Simulation summary

Y$_{3}$SbO$_{3}$ (C2/m, no. 12)
functional: r²SCAN
electron effective mass for density of states calculations: 6.5 m0
N$_{c}$ at room temperature: 4.2e+20 cm^-3
gap to the next-higher conduction band: 0.27 eV
effective mass (holes): 0.34 m0
effective hole mass for density of states calculations: 1.4 m0
hole effective density of states (Nv) at room temperature: 4.3e+19 cm^-3

Cu$_{2}$HfTe$_{2}$S (C2/m, no. 12)
functional: r²SCAN
electron effective mass for density of states calculations: 1.4 m0
N$_{c}$ at room temperature: 4.1e+19 cm^-3
gap to the next-higher conduction band: 0.37 eV
effective mass (holes): 0.36 m0
effective hole mass for density of states calculations: 0.68 m0
hole effective density of states (Nv) at room temperature: 1.4e+19 cm^-3

W$_{3}$Se$_{2}$S$_{4}$ (P3m1, no. 156)
functional: r²SCAN+rVV10
electron effective mass for density of states calculations: 1.7 m0
N$_{c}$ at room temperature: 5.6e+19 cm^-3
gap to the next-higher conduction band: 0.01 eV
effective mass (holes): 0.82 m0
effective hole mass for density of states calculations: 1.3 m0
hole effective density of states (Nv) at room temperature: 3.6e+19 cm^-3

CaAgF$_{5}$ (P$\bar{1}$, no. 2)
functional: r²SCAN
electron effective mass for density of states calculations: 8.3 m0
N$_{c}$ at room temperature: 6.1e+20 cm^-3
splitting between the lowest CB and the next like-spin CB: 0.10 eV
effective mass (holes): 22 m0
effective hole mass for density of states calculations: 15 m0
hole effective density of states (Nv) at room temperature: 1.5e+21 cm^-3

C$_{12}$H$_{19}$O$_{4}$P (P2$_{1}$, no. 4)
functional: r²SCAN+rVV10
electron effective mass for density of states calculations: 4.9 m0
N$_{c}$ at room temperature: 2.8e+20 cm^-3
gap to the next-higher conduction band: 0.06 eV
effective mass (holes): 35 m0
effective hole mass for density of states calculations: 14 m0
hole effective density of states (Nv) at room temperature: 1.4e+21 cm^-3

EuAl2As2O7 (R32)
functional: r²SCAN
electron effective mass for density of states calculations: 3.2 m0
N$_{c}$ at room temperature: 1.4e+20 cm^-3
splitting between the lowest CB and the next like-spin CB: 0.80 eV
spin splitting between the conduction band edges: 0.06 eV
splitting between the top valence band and the next same-spin band: 0.00 eV

Cs$_{4}$AuH$_{3}$ (Pmmm, no. 47)
functional: r²SCAN+rVV10
electron effective mass for density of states calculations: 0.45 m0
N$_{c}$ at room temperature: 7.5e+18 cm^-3
gap to the next-higher conduction band: 0.45 eV
effective mass (holes): 0.95 m0
effective hole mass for density of states calculations: 1.1 m0
hole effective density of states (Nv) at room temperature: 3e+19 cm^-3

YAgSe$_{2}$ (P2$_{1}$2$_{1}$2$_{1}$, no. 19)
functional: r²SCAN
electron effective mass for density of states calculations: 1.6 m0
N$_{c}$ at room temperature: 5.2e+19 cm^-3
gap to the next-higher conduction band: 0.00 eV
effective mass (holes): 0.60 m0
effective hole mass for density of states calculations: 0.60 m0
hole effective density of states (Nv) at room temperature: 1.2e+19 cm^-3

MgZrSe$_{2}$ (P6$_{3}$/mmc, no. 194)
functional: r²SCAN
electron effective mass for density of states calculations: 2.6 m0
N$_{c}$ at room temperature: 1.1e+20 cm^-3
gap to the next-higher conduction band: 0.62 eV
effective mass (holes): 0.49 m0
effective hole mass for density of states calculations: 1.9 m0
hole effective density of states (Nv) at room temperature: 6.7e+19 cm^-3

KAgMgF$_{4}$ (I4mm, no. 107)
functional: r²SCAN
electron effective mass for density of states calculations: 0.63 m0
N$_{c}$ at room temperature: 1.2e+19 cm^-3
gap to the next-higher conduction band: 4.88 eV
effective mass (holes): 4.5 m0
effective hole mass for density of states calculations: 18 m0
hole effective density of states (Nv) at room temperature: 1.9e+21 cm^-3

tetragonal potassium azide
functional: r²SCAN
electron effective mass for density of states calculations: 1.3 m0
N$_{c}$ at room temperature: 3.6e+19 cm^-3
gap to the next-higher conduction band: 0.12 eV
effective mass (holes): 1.9 m0
effective hole mass for density of states calculations: 2.5 m0
hole effective density of states (Nv) at room temperature: 1e+20 cm^-3

SrMnS$_{2}$ (P2$_{1}$/c, no. 14)
functional: r²SCAN
electron effective mass for density of states calculations: 1.0 m0
N$_{c}$ at room temperature: 2.6e+19 cm^-3
splitting between the lowest CB and the next like-spin CB: 0.16 eV
effective mass (holes): 2.1 m0
effective hole mass for density of states calculations: 3.5 m0
hole effective density of states (Nv) at room temperature: 1.6e+20 cm^-3

CaMnSiO4 (Pnma)
functional: r²SCAN+U
electron effective mass for density of states calculations: 0.48 m0
N$_{c}$ at room temperature: 8.3e+18 cm^-3
splitting between the lowest CB and the next like-spin CB: 1.02 eV
effective mass (holes): 15 m0
effective hole mass for density of states calculations: 16 m0
hole effective density of states (Nv) at room temperature: 1.7e+21 cm^-3

La$_{4}$O$_{4}$ICl$_{3}$ (P4mm, no. 99)
functional: r²SCAN+rVV10
electron effective mass for density of states calculations: 1.1 m0
N$_{c}$ at room temperature: 2.9e+19 cm^-3
gap to the next-higher conduction band: 0.33 eV
effective mass (holes): 1.4 m0
effective hole mass for density of states calculations: 3.9 m0
hole effective density of states (Nv) at room temperature: 1.9e+20 cm^-3

TlBaSBr (R3m, no. 160)
functional: r²SCAN+rVV10
electron effective mass for density of states calculations: 0.70 m0
N$_{c}$ at room temperature: 1.5e+19 cm^-3
gap to the next-higher conduction band: 0.75 eV
effective mass (holes): 1.2 m0
effective hole mass for density of states calculations: 1.2 m0
hole effective density of states (Nv) at room temperature: 3.2e+19 cm^-3

PrHBrCl (R3m, no. 160)
functional: r²SCAN+rVV10
electron effective mass for density of states calculations: 3.3 m0
N$_{c}$ at room temperature: 1.5e+20 cm^-3
gap to the next-higher conduction band: 0.00 eV
effective mass (holes): 1.7 m0
effective hole mass for density of states calculations: 1.9 m0
hole effective density of states (Nv) at room temperature: 6.7e+19 cm^-3